We ran r²SCAN on orthorhombic WNa5O4N in #36 (remark: signs depend on the cell's orientation) and found that its second-harmonic generation coefficient d33 is 1.65 pm/V, its second-harmonic generation coefficient d32 is -1.39 pm/V and its second-harmonic generation coefficient d31 is -0.32 pm/V.
We ran r²SCAN on Bi2O2(TeO3) in Aem2 (remark: signs depend on the cell's orientation) and found that its second-harmonic generation coefficient d33 is 6.26 pm/V, its second-harmonic generation coefficient d32 is 3.62 pm/V and its second-harmonic generation coefficient d31 is -3.35 pm/V.
We ran r²SCAN on cubic sodium tetrathioantimonate in #217 (remark: signs depend on the cell's orientation) and found that its second-harmonic generation coefficient d14 is 14.8 pm/V.
We ran r²SCAN on orthorhombic Bi2SrBa2 in #36 (remark: signs depend on the cell's orientation) and found that its second-harmonic generation coefficient d32 is -41.1 pm/V, its second-harmonic generation coefficient d33 is 18.4 pm/V and its second-harmonic generation coefficient d31 is 9.47 pm/V.
We ran r²SCAN on orthorhombic LiNa3P2O7 in #20 (remark: signs depend on the cell's orientation) and found that its second-harmonic generation coefficient d14 is -0.10 pm/V.
When monoclinic Ga2TeSe2 in #9 is calculated with r²SCAN (remark: signs depend on the cell's orientation), the second-harmonic generation coefficient d33 is -48.7 pm/V, the second-harmonic generation coefficient d11 is -19.1 pm/V, the second-harmonic generation coefficient d31 is 19.0 pm/V, the second-harmonic generation coefficient d32 is 17.5 pm/V, the second-harmonic generation coefficient d13 is -7.17 pm/V and the second-harmonic generation coefficient d12 is -4.89 pm/V.
We ran r²SCAN on Y4Zr3O12 in P1 (remark: signs depend on the cell's orientation) and found that its second-harmonic generation coefficient d31 is 0.34 pm/V, its second-harmonic generation coefficient d14 is 0.12 pm/V, its second-harmonic generation coefficient d32 is -0.07 pm/V and its second-harmonic generation coefficient d12 is -0.02 pm/V.
We ran r²SCAN on tetragonal Al2SiSe in #122 (remark: signs depend on the cell's orientation) and found that its second-harmonic generation coefficient d14 is -42.0 pm/V.
When Ba2TeO5 in C2 is calculated with r²SCAN (remark: signs depend on the cell's orientation), the second-harmonic generation coefficient d22 is 0.90 pm/V, the second-harmonic generation coefficient d16 is 0.58 pm/V, the second-harmonic generation coefficient d23 is 0.54 pm/V and the second-harmonic generation coefficient d14 is 0.54 pm/V.
When trigonal Zn4MgSe5 in #156 is calculated with r²SCAN (remark: signs depend on the cell's orientation), the second-harmonic generation coefficient d33 is -15.8 pm/V, the second-harmonic generation coefficient d31 is 7.51 pm/V and the second-harmonic generation coefficient d22 is -3.13 pm/V.
When Ba4Hf3TiO12 in Amm2 is calculated with r²SCAN (remark: signs depend on the cell's orientation), the second-harmonic generation coefficient d33 is -2.65 pm/V, the second-harmonic generation coefficient d31 is -2.37 pm/V and the second-harmonic generation coefficient d32 is -0.14 pm/V.
We ran r²SCAN on BaIn(BF4)F2 in P1 (remark: signs depend on the cell's orientation) and found that its second-harmonic generation coefficient d31 is 0.14 pm/V, its second-harmonic generation coefficient d22 is 0.13 pm/V, its second-harmonic generation coefficient d12 is 0.13 pm/V and its second-harmonic generation coefficient d14 is -0.01 pm/V.